r²SCAN+U run on Ca3Fe4V6O24 in P-1, (001) surface, ending in FeO2 over V finished: magnetic moment within the atomic spheres of the uppermost Fe atoms = 3.77 Bohr magnetons
DFT-r2SCAN run on Ba4RhO6 in No. 167, (02-21) slab, terminated by a half-occupied layer of Ba2Rh, with O beneath finished: magnetic moment within the atomic spheres of the uppermost Rh atoms = 0.01 Bohr magnetons
r²SCAN+U run on MnSc2O4 in Fd-3m, (110) surface, ending in half a plane of O over half a plane of Sc, half a plane of O and MnScO2 finished: magnetic moment within the atomic spheres of the uppermost Mn atoms = 3.96 Bohr magnetons
r²SCAN+U run on Na2Ni(SeO4)2·2H2O in No. 2, (001) slab, O2H-terminated, with H beneath finished: magnetic moment within the atomic spheres of the uppermost Ni atoms = 1.73 Bohr magnetons
DFT-r2SCAN run on Eu2Ge in Pnma, (001) surface, ending in Eu over Ge finished: magnetic moment within the atomic spheres of the uppermost Eu atoms = 6.87 Bohr magnetons
r²SCAN+rVV10 run on CoC4N2H4Cl2 in No. 65, (021) slab, terminated by 2 H, with C2Cl beneath finished: magnetic moment within the atomic spheres of the uppermost Co atoms = 2.51 Bohr magnetons
DFT-r2SCAN run on rocksalt chromium mononitride in No. 225, (111) slab, terminated by a half-occupied layer of Cr, with N beneath finished: magnetic moment within the atomic spheres of the uppermost Cr atoms = 1.94 Bohr magnetons
r²SCAN+U run on trirutile ferrous tantalate, (100) slab, terminated by 2 O, with O beneath finished: magnetic moment within the atomic spheres of the uppermost Fe atoms = 3.25 Bohr magnetons
r²SCAN+U run on LaNiO2(O2) in P-1, (110) surface, ending in O over O and LaNi finished: magnetic moment within the atomic spheres of the uppermost Ni atoms = 0.88 Bohr magnetons
DFT-r2SCAN run on Fe3AlC in No. 166, (01-12) slab, terminated by a half-occupied layer of Fe, with FeAlC beneath finished: magnetic moment within the atomic spheres of the uppermost Fe atoms = 2.63 Bohr magnetons
r²SCAN+U run on MgMo2O5 in Cmcm, (100) surface, ending in MgMo2O5 over MgMo2O5 finished: magnetic moment within the atomic spheres of the uppermost Mo atoms = 0.98 Bohr magnetons
DFT-r2SCAN run on Y2Ir2O7 (yttrium iridate) in No. 227, (100) slab, terminated by a half-occupied layer of Y2Ir2, with O beneath finished: magnetic moment within the atomic spheres of the uppermost Ir atoms = 0.34 Bohr magnetons
DFT-r2SCAN run on CoPt4 in No. 139, (101) slab, terminated by a half-occupied layer of Co, with Pt beneath finished: magnetic moment within the atomic spheres of the uppermost Co atoms = 2.24 Bohr magnetons, magnetic moment within the atomic spheres of the uppermost Pt atoms = 0.14 Bohr magnetons
DFT-r2SCAN run on D8₈ Mn5Si3, (10-10) slab, Si-terminated, with Mn beneath finished: magnetic moment within the atomic spheres of the uppermost Mn atoms = 2.94 Bohr magnetons
DFT-r2SCAN run on V3Zn2 in No. 139, (101) slab, Zn-terminated, with V beneath finished: magnetic moment within the atomic spheres of the uppermost V atoms = 1.56 Bohr magnetons
r²SCAN+rVV10 run on OsBr4 (osmium(IV) bromide) in No. 61, (001) slab, terminated by 2 Br, with Os beneath finished: magnetic moment within the atomic spheres of the uppermost Os atoms = 1.09 Bohr magnetons
DFT-r2SCAN run on Y3Mg2TiS8 in R-3m, (0001) surface, ending in half a plane of Ti over Mg finished: magnetic moment within the atomic spheres of the uppermost Ti atoms = 0.90 Bohr magnetons
r²SCAN+U run on CsV(SO4)2 in No. 147, (0001) slab, terminated by a half-occupied layer of Cs, with O beneath finished: magnetic moment within the atomic spheres of the uppermost V atoms = 1.56 Bohr magnetons
DFT-r2SCAN run on Ce2CoSi3 in P6/mmm, (20-21) surface, ending in CoSi3 over 4 Ce finished: magnetic moment within the atomic spheres of the uppermost Co atoms = 0.30 Bohr magnetons, magnetic moment within the atomic spheres of the uppermost Ce atoms = 0.91 Bohr magnetons
r²SCAN+rVV10 run on Bi2MnTe4 (manganese bismuth telluride) in No. 166, (0001) slab, Te-terminated, with Bi beneath finished: magnetic moment within the atomic spheres of the uppermost Mn atoms = 4.47 Bohr magnetons
DFT-r2SCAN run on LiFe6Ge4 in No. 166, (10-11) slab, terminated by a half-occupied layer of Li, with FeGe beneath finished: magnetic moment within the atomic spheres of the uppermost Fe atoms = 2.84 Bohr magnetons
DFT-r2SCAN run on Heusler Co2MnGa in Fm-3m, (110) surface, ending in Co2MnGa over Co2MnGa finished: magnetic moment within the atomic spheres of the uppermost Mn atoms = 3.45 Bohr magnetons, magnetic moment within the atomic spheres of the uppermost Co atoms = 1.56 Bohr magnetons
DFT-r2SCAN run on Co8Pt3 in No. 12, (010) slab, Co8Pt3-terminated, with Co8Pt3 beneath finished: magnetic moment within the atomic spheres of the uppermost Co atoms = 2.13 Bohr magnetons, magnetic moment within the atomic spheres of the uppermost Pt atoms = 0.38 Bohr magnetons
DFT-r2SCAN run on AgNi(SO4)2 in No. 2, (10-2) slab, O-terminated, with O beneath finished: magnetic moment within the atomic spheres of the uppermost Ni atoms = 1.63 Bohr magnetons, magnetic moment within the atomic spheres of the uppermost Ag atoms = 0.31 Bohr magnetons